{"compound": "orthorhombic Sr2TmNbO6", "space_group": "Imm2", "method": "DFT (r2SCAN)", "remark": "4f levels left out", "band gap pressure coefficient [meV/GPa]": 12.7, "theoretical bandgap volume deformation potential αV [eV]": -1.85, "theoretical direct-gap volume deformation potential aV [eV]": -1.85, "hydrostatic bulk modulus [GPa]": 145}
{"compound": "tetragonal Hf4VIn3", "space_group": "P4/mmm", "method": "DFT (r2SCAN)", "maximum sphere-projected spin moment [Bohr magnetons]": 1.97}
{"compound": "tetragonal Sr2MgAg4Ge3", "space_group": "P-4m2", "method": "DFT (r2SCAN)", "enthalpy of formation [eV/atom]": -0.31}
{"compound": "Hf28.8Sr11.2O42.6N17.4 glass", "method": "r2SCAN+rVV10", "remark": "a learned potential made the glass", "specific mass [g/cm3]": 8.04}